DFT results

formula; symmetry; functional; result
KAgO; P4/nmm; SevenNet-l3i5 (machine-learned potential); "volume of the conventional unit cell 108.6 Å³; number of atoms in the cell 6"
Ca2AlBiO6; I4/m; PBEsol; "volume of the conventional unit cell (Z = 2) 235.2 Å³; volume per atom 11.76 Å³"
wurtzite indium arsenide; P6_3mc; HSE06; volume of the conventional unit cell (Z = 2) 113.7 Å³
HgRu2P; Cmcm; r²SCAN; volume of the conventional unit cell (Z = 4) 250.0 Å³
BaZr(PO4)2; P-3m1; r²SCAN; volume of the conventional unit cell (Z = 1) 181.8 Å³
NiV11O18; P1; r²SCAN+U; "volume of the conventional unit cell (30 atoms) 302.7 Å³; volume per atom 10.09 Å³"
1T-SnSSe; -; MACE-MPA-0+D3(BJ) (machine-learned potential); "volume of the conventional unit cell (Z = 1) 71.98 Å³; volume per atom 23.99 Å³"
Bi2O(SO4)2; C2; PBE; volume of the conventional unit cell (Z = 2) 422.2 Å³
Ti2N2S; P-3m1; LDA; "volume of the conventional unit cell 57.79 Å³; number of atoms in the cell 5"
CoNiC2O6; R-3; PBE; volume of the conventional unit cell (hexagonal axes, 30 atoms) 281.4 Å³
tetragonal SrCuO2; -; PET-OMAD-S (machine-learned potential); "volume of the conventional unit cell 51.72 Å³; number of atoms in the cell 4"
LiAgCdSiSe3Te; P1; PBEsol; "volume of the conventional unit cell (8 atoms) 203.5 Å³; volume per atom 25.43 Å³"
Hg2Cd4Se3Te3; P3m1; PBE; "volume of the conventional unit cell 404.3 Å³; number of atoms in the cell 12; volume per atom 33.69 Å³"
Co3Al; P4/mmm; r²SCAN; "volume of the conventional unit cell 45.40 Å³; number of atoms in the cell 4"
Y4ZnGa3; Imm2; PBEsol; "volume of the conventional unit cell 368.9 Å³; number of atoms in the cell 16; volume per atom 23.06 Å³"
SnHfO4; F-43m; PET-MAD-S 1.6 (machine-learned potential); volume of the conventional unit cell (Z = 4) 703.1 Å³